First-principles data

Q: What does MACE-MPA-0 (machine-learned potential) give for Heusler ZrPd2Al (+3% (001) biaxial strain, out-of-plane dimension fixed)?
A: The lowest optical phonon at the zone centre (negative if imaginary) is 69.76 cm⁻¹.

Q: What does HSE06+SOC give for Ba2ZnAsN (#11)?
A: The undoped Seebeck coefficient with scattering by density of states (900 K) is 583 μV/K.

Q: What does HSE06+SOC give for AgScCr2O8 (silver scandium chromium oxide) (#119)?
A: The undoped conductivity over relaxation time (900 K) is 0.00013 ×10¹⁸ per Ω m s.

Task: estimate the DFT (r2SCAN) result for CaAgZnGa2 intermetallic (#119).
Answer: permittivity at 633 nm (ε1) -5.9 and permittivity at 633 nm (ε2) 12

Task: estimate the PBEsol+DMFT result for CoB2SnO6 (#148).
Answer: largest lasting moment of a d shell in the paramagnet 2.882 μB and largest instantaneous moment of a d shell 2.903 μB

Task: estimate the DFT (r2SCAN) result for the (100) surface plane of KTaO3 (potassium tantalum oxide) (#221).
Answer: surface ionization energy 4.65 eV

Task: estimate the TM result for RhCu5 intermetallic (#123) (remark: doubtful: it includes the strain energy of another functional's geometry).
Answer: formation energy 0.04 eV per atom

Task: estimate the hybrid DFT (HSE06) result for Mg6NiCoO8 (magnesium nickel cobalt oxide) (#123).
Answer: sizes of the largest moments within atomic spheres (Co) 2.58 μB and sizes of the largest moments within atomic spheres (Ni) 1.67 μB